Calculated properties

compound & space group & system & functional & remark & result & lab value \\
\hline
IrHf2Ge2 & P4/mbm, No. 127 & - & r²SCAN & - & energy above hull 37 meV/atom; cohesive energy 6.30 eV/atom; states at Fermi level 0.50 per eV per atom; unenhanced Sommerfeld coefficient 5.90 mJ/(mol K²); density 13.5 g/cm³; formation energy with spin-orbit coupling -0.770 eV/atom & - \\
Cs2PbBi & Pbcm & - & r2SCAN+rVV10 & - & energy above hull 0.0 meV/atom; cohesive energy 2.32 eV/atom; states at Fermi level 0.15 per eV per atom; unenhanced Sommerfeld coefficient 1.44 mJ/(mol K²); density 6.29 g/cm³; formation energy with spin-orbit coupling -0.536 eV/atom & - \\
Ru3WNbTi & P4mm, No. 99 & - & PBEsol+DMFT & - & electronic heat capacity coefficient γ 13.824 mJ/(mol K²) & - \\
Os2SrO8 & C2/m, No. 12 & - & r2SCAN+rVV10 & - & energy above hull 89 meV/atom; cohesive energy 5.25 eV/atom; states at Fermi level 0.47 per eV per atom; unenhanced Sommerfeld coefficient 12.1 mJ/(mol K²); density 5.61 g/cm³; formation energy with spin-orbit coupling -1.440 eV/atom & - \\
(100)-oriented AlRu2La2 surface & Immm, No. 71 & 4.0 Å thick & PBEsol+DMFT & - & electronic heat capacity coefficient γ 17.865 mJ/(mol K²) & - \\
Gd3SbO7 & Cmcm, No. 63 & - & r²SCAN & - & vibrational entropy (50 K) 21 J/(mol K); vibrational entropy (100 K) 69 J/(mol K); vibrational entropy (200 K) 165 J/(mol K); vibrational entropy (298 K) 244 J/(mol K); vibrational entropy (600 K) 412 J/(mol K); vibrational entropy (1000 K) 547 J/(mol K) & - \\
ZrCoNi & Imma & - & r²SCAN & - & energy above hull 61 meV/atom; cohesive energy 5.31 eV/atom; states at Fermi level 0.85 per eV per atom; unenhanced Sommerfeld coefficient 6.03 mJ/(mol K²); density 8.36 g/cm³ & - \\
Sn2Ni3Sb & Cmcm, No. 63 & - & PBEsol+DMFT & - & electronic heat capacity coefficient γ 7.188 mJ/(mol K²) & - \\
beta-cristobalite silicon(IV) oxide (SiO2) & I-42d, No. 122 & - & r²SCAN & - & lowest optical phonon at the zone centre (negative if imaginary) 140.1 cm⁻¹; mean linear thermal expansion coefficient at 300 K 9.932 10⁻⁶/K; thermal expansion coefficient across the c axis at 300 K 15.78 10⁻⁶/K; thermal expansion coefficient along the c axis at 300 K -1.773 10⁻⁶/K; mean Grüneisen parameter at 300 K 0.417; heat capacity at constant pressure at 300 K 44.31 J/(mol K) & SiO2 (alpha-quartz, P3121): Grüneisen parameter 0.703 (298 K); SiO2 (amorphous): linear thermal expansion coefficient 0.5 10⁻⁶/K (300 K); SiO2 (low quartz, P3121): linear thermal expansion coefficient 14 10⁻⁶/K (in the basal plane), linear thermal expansion coefficient 14 10⁻⁶/K (along c, 273 to 833 K); SiO2 (quartz, P3121): heat capacity 44.7 J/(mol K) (single crystal, 300 K) \\
Al12Fe & Im-3, No. 204 & - & PBEsol+DMFT at 600 K with a fixed double counting & - & magnetic ions' share of the states at the poorer edge of the gap by DMFT, taken as 0 if there is no gap or a wide band sets it 0.00 %; electronic heat capacity coefficient by DMFT 11.2 mJ/(mol K²) & - \\
Bi2PdHf6 & P-62m, No. 189 & - & r²SCAN & - & energy above hull 0.0 meV/atom; cohesive energy 5.52 eV/atom; states at Fermi level 0.52 per eV per atom; unenhanced Sommerfeld coefficient 11.07 mJ/(mol K²); density 13.43 g/cm³; formation energy with spin-orbit coupling -0.297 eV/atom & - \\
L12 niobium trialuminide (NbAl3) & - & - & PBEsol+DMFT & - & electronic heat capacity coefficient γ 5.592 mJ/(mol K²) & - \\
AgPt2Pd4 & R-3m, No. 166 & - & r²SCAN & - & energy above hull 22 meV/atom; cohesive energy 4.41 eV/atom; states at Fermi level 1.32 per eV per atom; unenhanced Sommerfeld coefficient 21.70 mJ/(mol K²); density 14.33 g/cm³; formation energy with spin-orbit coupling -0.033 eV/atom & - \\
Ba2MgGa4Al3 & P-4m2 & - & r²SCAN & - & energy above hull 12 meV/atom; cohesive energy 3.21 eV/atom; states at Fermi level 0.31 per eV per atom; unenhanced Sommerfeld coefficient 7.4 mJ/(mol K²); density 4.68 g/cm³ & - \\
PtBaAsO6 & P312, No. 149 & - & r²SCAN & - & isochoric heat capacity (50 K) 34.2 J/(mol K); isochoric heat capacity (100 K) 72.9 J/(mol K); isochoric heat capacity (200 K) 133.2 J/(mol K); isochoric heat capacity (298 K) 168.3 J/(mol K); isochoric heat capacity (600 K) 207.0 J/(mol K); isochoric heat capacity (1000 K) 217.8 J/(mol K) & - \\
CoHoC & P4_2/mmc, No. 131 & P = 2.5 GPa & PBEsol+DMFT & - & electronic heat capacity coefficient γ 16.050 mJ/(mol K²) & - \\
Sr4Ag3Sn & Pmm2 & - & r²SCAN & - & energy above hull 74 meV/atom; cohesive energy 2.77 eV/atom; states at Fermi level 0.65 per eV per atom; unenhanced Sommerfeld coefficient 12.32 mJ/(mol K²); density 5.05 g/cm³; formation energy with spin-orbit coupling -0.389 eV/atom & - \\
InY2S & R-3m, No. 166 & - & r2SCAN+rVV10 & - & energy above hull 33 meV/atom; cohesive energy 5.04 eV/atom; states at Fermi level 0.46 per eV per atom; unenhanced Sommerfeld coefficient 4.36 mJ/(mol K²); density 5.44 g/cm³ & - \\
GaNbO4 (gallium orthoniobate) & C2/m, No. 12 & - & PET-OMAD-S (machine-learned potential) & - & lowest optical phonon at the zone centre (negative if imaginary) 105.0 cm⁻¹; mean linear thermal expansion coefficient at 300 K 3.874 10⁻⁶/K; mean Grüneisen parameter at 300 K 0.796; heat capacity at constant pressure at 300 K 113.88 J/(mol K); entropy at 298.15 K 112.50 J/(mol K) & - \\
Ti2Au5As2 & P21/m & - & PET-MAD, harmonic, on a structure that the potential relaxed and DFT didn't & - & ratio of the lowest phonon gap's upper edge to its lower (1 if there is no gap) by a learned potential 1; zero-point energy by a learned potential 24.1 meV per atom; vibrational entropy at 298 K by a learned potential 371.7 J/(mol K) & - \\
AgAl3As2Te2 & P-4m2 & - & GGA-PBEsol & - & lowest optical phonon at the zone centre (negative if imaginary) 31.65 cm⁻¹; mean linear thermal expansion coefficient at 300 K 4.571 10⁻⁶/K; mean Grüneisen parameter at 300 K 0.567; heat capacity at constant pressure at 300 K 183.76 J/(mol K); entropy at 298.15 K 277.92 J/(mol K) & - \\
Ni2AuSn4 & R-3m & at 2.5 GPa & PBEsol+DMFT & - & electronic heat capacity coefficient γ 6.405 mJ/(mol K²) & - \\
MgCN2 & I-42d & - & r²SCAN & - & vibrational entropy (50 K) 4.8 J/(mol K); vibrational entropy (100 K) 17.2 J/(mol K); vibrational entropy (200 K) 43.6 J/(mol K); vibrational entropy (298 K) 66.0 J/(mol K); vibrational entropy (600 K) 117.2 J/(mol K); vibrational entropy (1000 K) 161.6 J/(mol K) & - \\
KPb(CO3)2 & C2/c & - & r²SCAN & - & energy above hull 48 meV/atom; cohesive energy 5.09 eV/atom; states at Fermi level 0.23 per eV per atom; unenhanced Sommerfeld coefficient 5.5 mJ/(mol K²); density 4.23 g/cm³; formation energy with spin-orbit coupling -1.463 eV/atom & - \\
K2NiF4-type MgRb2F4 & - & - & r²SCAN & - & isochoric heat capacity (50 K) 39.9 J/(mol K); isochoric heat capacity (100 K) 89.6 J/(mol K); isochoric heat capacity (200 K) 138.6 J/(mol K); isochoric heat capacity (298 K) 156.1 J/(mol K); isochoric heat capacity (600 K) 169.4 J/(mol K); isochoric heat capacity (1000 K) 172.9 J/(mol K) & - \\
AgPtSr3 & P2_1/c, No. 14 & - & r²SCAN & - & energy above hull 34 meV/atom; cohesive energy 3.30 eV/atom; states at Fermi level 0.51 per eV per atom; unenhanced Sommerfeld coefficient 6.05 mJ/(mol K²); density 5.57 g/cm³; formation energy with spin-orbit coupling -0.484 eV/atom & - \\
ZrCuAgIn & F-43m & - & r²SCAN & - & energy above hull 75 meV/atom; cohesive energy 3.90 eV/atom; states at Fermi level 0.34 per eV per atom; unenhanced Sommerfeld coefficient 3.24 mJ/(mol K²); density 8.77 g/cm³ & - \\
MoV2F8 & C2/m, No. 12 & - & r2SCAN+U & - & energy above hull 70 meV/atom; states at Fermi level 0.70 per eV per atom; unenhanced Sommerfeld coefficient 18.1 mJ/(mol K²); density 4.13 g/cm³ & - \\
amorphous Sn18.5Al10.9Ga6.9O63.7 & - & - & r2SCAN+rVV10 & a learned potential made the glass & vibrational entropy at 300 K 2.10 k_B per atom; zero-point energy 75.5 meV/atom & - \\
TiBiSbO6 & P312, No. 149 & - & r²SCAN & - & isochoric heat capacity (50 K) 33.3 J/(mol K); isochoric heat capacity (100 K) 72.0 J/(mol K); isochoric heat capacity (200 K) 135.9 J/(mol K); isochoric heat capacity (298 K) 171.9 J/(mol K); isochoric heat capacity (600 K) 207.9 J/(mol K); isochoric heat capacity (1000 K) 218.7 J/(mol K) & - \\
Ga4Mg4Sm3 & Immm, No. 71 & - & r2SCAN, quasi-harmonic to first order, at constant pressure, with the electrons' part, if any & - & heat capacity at constant pressure at 300 K by r2SCAN 266 J/(mol K) & - \\
AlZn2Au7 & C2/c, No. 15 & - & r²SCAN & - & energy above hull 12 meV/atom; cohesive energy 3.25 eV/atom; states at Fermi level 0.26 per eV per atom; unenhanced Sommerfeld coefficient 6.1 mJ/(mol K²); density 15.33 g/cm³; formation energy with spin-orbit coupling -0.206 eV/atom & - \\